Computed values

La2Rh4Ga3Sn (P-4m2) | r²SCAN | bulk elastic modulus: 124 GPa
Cu3Ag3In2 (R-3m), 1 + 1 superlattice | PBEsol | bulk elastic modulus: 116 GPa
chalcopyrite ZnSnP2 (I-42d) | r²SCAN | bulk elastic modulus: 74 GPa [measured: bulk modulus 69.4 GPa (chalcopyrite, 298 K)]
Lu15ScO24 (C2, no. 5) | r²SCAN | bulk elastic modulus: 164 GPa
Na2UBr6 (P-3m1, no. 164) | r2SCAN+U | bulk elastic modulus: 15 GPa
ZrTiNb2O6N2 (P-1) | r²SCAN | bulk elastic modulus: 180 GPa
Ca2PdPt3Ga4 (P-4m2, no. 115) | r²SCAN | bulk elastic modulus: 107 GPa
ZnGaPS (R3m) | r²SCAN | bulk elastic modulus: 82 GPa
LaRhCu4 (Cmmm, no. 65) | r²SCAN | bulk elastic modulus: 129 GPa
La2Rh3Ga (R-3m, no. 166) | r²SCAN | bulk elastic modulus: 121 GPa
MgK2ZnF6 (Fm-3m, no. 225) | SevenNet-l3i5 (machine-learned potential) | bulk elastic modulus: 70 GPa
Y3RhPt2In3 (P-62m, no. 189) | r²SCAN | bulk elastic modulus: 108 GPa
Ti3VFe8 (R3m, no. 160) | r²SCAN | bulk elastic modulus: 143 GPa
Cu3In2ScO6 (C2/m, no. 12) | PBEsol | bulk elastic modulus: 137 GPa
Rb2Al2BiAsH2 (Pm), 1 + 1 superlattice | PET-MAD-S 1.6+D3(BJ) (machine-learned potential) | bulk elastic modulus: 31 GPa
U3Pt4 (R-3, no. 148) | r²SCAN | bulk elastic modulus: 122 GPa
ScCo4Sn4Ge2 (I-42m, no. 121) | r²SCAN | bulk elastic modulus: 126 GPa
GaAlTeSe (P63mc) | r2SCAN+D4 | bulk elastic modulus: 26 GPa
Ac2AgPO2 (R3m, no. 160) | r²SCAN | bulk elastic modulus: 91 GPa
Pd5Pt2Ag2 (P-1) | r²SCAN | bulk elastic modulus: 180 GPa
BaAu2GeS4 (I222, no. 23) | r2SCAN+rVV10 | bulk elastic modulus: 38 GPa
IrCo6Ti5 (Cmmm, no. 65) | SevenNet-l3i5 (machine-learned potential) | bulk elastic modulus: 181 GPa
Hg2Mg3Se4Te (Imm2, no. 44) | MACE-MPA-0 (machine-learned potential) | bulk elastic modulus: 40 GPa
Cu3NbS4 (I-42m), on the lattice of Cu3NbSe4 | r²SCAN | bulk elastic modulus: 34 GPa